DFT results

D024 HfPd3 (P63/mmc) was studied in DFT (LDA), where its density of states N(E) averaged over approximately E_F ± 0.4 eV equals 0.151 states/eV per atom.
Experiment gives Co on Si a Schottky barrier for electrons of 0.64 eV (298 K, n-type ~2 ohm cm, sputtered Co, direct junction, capacitance-voltage). Within r2SCAN with HSE06 band edges, the Co/Si(111) contact is found to have an n-SBH of 0.689 eV and a p-SBH of 0.430 eV.
Ti6Fe5Zn (Immm) was studied in DFT (r2SCAN), where its atomic volume equals 14 Å³ per atom.
RuSb (Pnma) was studied in DFT (r2SCAN), where its Ru 4d orbital occupancy per atom equals 7.6, its DOS-weighted average of E − E_F over occupied Ru 4d states equals -2.08 eV, its Sb 5s orbital occupancy per atom equals 1.5, its DOS-weighted average of E − E_F over occupied Sb 5s states equals -10.01 eV, its Sb 5p orbital occupancy per atom equals 3.1 and its DOS-weighted average of E − E_F over occupied Sb 5p states equals -3.87 eV.
In the lab, MnHAsO4·H2O (P21) shows a refractive index of 1.686 (krautite, at 589 nm, greatest principal value). MnHAsO4·H2O (P21) was studied in r2SCAN+U+rVV10 shifted to the HSE06 gap, where its real part of the refractive index for E ∥ b at 589 nm equals 1.68, its refractive index (589 nm, 18° from c) equals 1.68 and its n (λ = 589 nm, E at 11° to a) equals 1.72.
Within PBEsol+DMFT at 600 K with a fixed double counting, Nb6Mo5Rh (Immm) is found to have a proportion of states on the magnetic ions at the poorer edge of the DMFT band gap, defined as 0 if the gap is absent or set by a broad band of 0.00 %.
Within DFT (r2SCAN), Cd4Cu4As3P (I4mm) (using the Mg4Cu4As3P cell parameters) is found to have a lowest q = 0 optical phonon frequency ν_opt (minus sign if imaginary) of 48.41 cm-1.
A Hf interstitial (Hf_i) in Hf2N2S (Immm) was studied in r2SCAN with HSE06 band edges (remark: further charges may be stable), where its zero-phonon line for electron capture in charge state +3 equals 1.89 eV, its lattice relaxation energy for electron capture by the +3 charge state equals 0.31 eV, its average phonon energy for electron capture in charge state +3 equals 53 meV, its lower bound on the electron–phonon coupling strength (Huang–Rhys S) for electron capture at defect charge +3 equals 5.8, its classical barrier height E_b for radiationless electron capture at defect charge +3 equals 2.04 eV and its PL band maximum ħω_max for radiative capture of a CBM electron in charge state +3 equals 1.59 eV.
Within r2SCAN+rVV10, C3H3O2N4I (P-1) is found to have a ΔH_f of 0.1 eV/atom.
A 2D slab of Hf2TaTe6 (C2/m) (thickness of 2 layers) was studied in r2SCAN+D3(BJ), where its density of states N(E) averaged over approximately E_F ± 0.2 eV equals 0.409 states/eV per atom.
Ta11Cr (Cmmm) (at 12 GPa) was studied in DFT (r2SCAN), where its d_max from Cr to its first coordination shell equals 2.748 Å and its volumetric strain equals -5.150 %.
Within DFT (r2SCAN), LaSi3N5 (P212121) is found to have a peak electromechanical coupling k² of the shear thickness mode of 1.4 %, a largest effective transverse piezoelectric coefficient of a clamped film of 0.50 C/m2 and an energy-harvesting figure of merit FOM_max of 1.8 GPa.
Within DFT (r2SCAN), AcURu2 (R-3m) is found to have a minimum U–Ru interatomic distance of 2.59 Å and a minimum Ac–Ru interatomic distance of 3.46 Å.
C10H8BI2N2 (P-1) was studied in r2SCAN+D3(BJ), where its ΔH_f equals -0.1 eV/atom.
Within r2SCAN+rVV10, RbAgPb2Br6 (R3) is found to have an electron DOS effective mass of 2.4 m0, an effective DOS N_c (T = 300 K) of 9.3e+19 cm⁻³, an energy offset of the second conduction band from the first of 0.07 eV, a hole effective mass of 1.1 m0, a valence-band density-of-states effective mass of 0.98 m0 and a valence band effective density of states N_v at 300 K of 2.4e+19 cm⁻³.
Within r2SCAN+U, Bi2MgVO6 (P21/c) is found to have a ΔH_f of -2.0 eV/atom.
Within r2SCAN and r2SCAN+rVV10, LiBaAs (P-6m2) (remark: signs depend on the cell's orientation) is found to have a linear electrooptic coefficient r22 (electronic only) of -3.43 pm/V.
Within DFT-PBEsol, Be2Zn4Se4STe (P1) is found to have an atomic volume of 21 Å³ per atom.
Within hybrid DFT (HSE06), Rb2UBr4Cl2 (C2/m) is found to have a computed E_g (direct) of 3.00 eV.
Within r2SCAN+U, LuWO4 (P2/c) is found to have a modulus of rigidity (G) of 75.4 GPa, a Young's modulus E of 198 GPa, a ν of 0.31, a density ρ of 9.93 g/cm³, a bulk modulus of 173 GPa and an A^U of 0.31.
Within DFT (r2SCAN), GaCrSe3 (Pnma) is found to have a root-mean-square displacement of selenium atoms along a at 298 K of 0.103 Å, a b-axis RMS displacement of Se at 298 K of 0.094 Å and an rms vibrational amplitude of selenium in the c direction at 298 K of 0.102 Å.
RbTa3O6(TeO3)2 (Pbcm) was studied in hybrid DFT (HSE06), where its computed E_g (direct) equals 4.48 eV, its computed band gap with SOC equals 4.30 eV and its computed direct band gap with SOC equals 4.47 eV.
Ti2Pt2GeC (R3m) was studied in rev-vdW-DF2, where its CBM effective mass equals 0.36 m0.
Within DFT (r2SCAN), ZnAlF6 (R-3) is found to have a width of the energy range where the principal components of Re ε differ in sign of 0.00 eV and an average interband ε₂ between 800 and 2500 nm of 7.5.
Within DFT-PBEsol, Al4NP2As (P-4m2) is found to have a C33 of 118.9 GPa, a C44 of 59.23 GPa, a polycrystalline Poisson's ratio ν (Hill average) of 0.284, a hardness (Vickers, empirical estimate) of 7.432 GPa, a polycrystalline longitudinal elastic wave velocity v_l of 7.360 km s⁻¹ and a polycrystalline shear wave velocity of 4.040 km s⁻¹.
Li4HfS4 (I-42m) was studied in DFT-PBEsol, where its lowest q = 0 optical phonon frequency ν_opt (minus sign if imaginary) equals 112.5 cm-1, its ⟨ε_∞⟩ equals 3.976, its n_∞ (orientational average) equals 1.994 and its birefringence Δn (n_e − n_o) equals -0.005.
RbTlO2 (R-3m) was studied in DFT (r2SCAN), where its avg. on-site spring constant k of Rb equals 55 N/m, its avg. on-site spring constant k of Tl equals 174 N/m and its avg. on-site spring constant k of O equals 101 N/m.
KNa2GaO3 (Pnma) was studied in DFT (r2SCAN), where its dimensionless Fröhlich coupling strength for electrons equals 3.41, its binding energy of the electron polaron equals 138 meV, its electron polaron mass equals 0.82 m0, its dimensionless Fröhlich hole–phonon coupling constant equals 9.00 and its average longitudinal optical (LO) phonon energy equals 39 meV.
Within HSE06 + spin-orbit coupling, holes in Zn2GeSiAs4 (I-42m) is found to have a Seebeck coefficient at 900 K and a carrier concentration of 1e+18 cm⁻³ of -59 μV K⁻¹, a Seebeck coefficient at 900 K and a carrier concentration of 1e+19 cm⁻³ of 259 μV K⁻¹, a Seebeck coefficient at 900 K and a carrier concentration of 1e+20 cm⁻³ of 237 μV K⁻¹ and a Seebeck coefficient at 900 K and a carrier concentration of 1e+21 cm⁻³ of 108 μV K⁻¹.
Within DFT (r2SCAN), LaMnNiGe2 (I-4m2) is found to have a modulus of rigidity (G) of 52.3 GPa, a Young's modulus E of 134 GPa, a ν of 0.28, a density ρ of 7.18 g/cm³, a bulk modulus of 99.8 GPa and an A^U of 0.15.
Within DFT (r2SCAN), V2Mn12P7 (P-6) (remark: metallic, and in good metals electrons carry most of the heat) is found to have a Pugh's ratio B/G of 1.49, a v_l of 6.36 km s⁻¹, a shear-wave speed c_s of 3.78 km s⁻¹, an average sound speed v_avg of 4.19 km s⁻¹, a Θ_D of 537 K and a minimum lattice thermal conductivity of 1.4 W/m·K.
Within DFT (r2SCAN), MgRh3H (Pm-3m) is found to have an electron–phonon coupling constant times mean square phonon energy (r2SCAN, including any spin–orbit correction) of 216 meV² and an ω_log of 19.1 meV.